When Ti2AlN (space group P63/mmc) is calculated with optB86b-vdW, the elastic stiffness c33 is 294 GPa, the elastic stiffness c44 is 130 GPa and the elastic stiffness c66 is 124 GPa.
We ran r²SCAN on Ni2InCuSn4 (space group P-3m1) (same cell size and shape as Ni2PdCuSn4) and found that its elastic stiffness c33 is 184.3 GPa, its elastic stiffness c44 is 62.68 GPa, its ν_H is 0.336, its polycrystalline longitudinal sound velocity is 4.747 km s⁻¹, its v_t (polycrystal) is 2.360 km s⁻¹ and its θ_D^el is 300.2 K.